α-monocalcium silicate [C2/c]
functional: r2SCAN
unit cell volume: 1584 Å³
number of formula units Z: 24
volume per atom: 13.20 Å³

tetragonal SrNiSn3 [I4mm]
functional: r2SCAN
unit cell volume (10 atoms): 245.8 Å³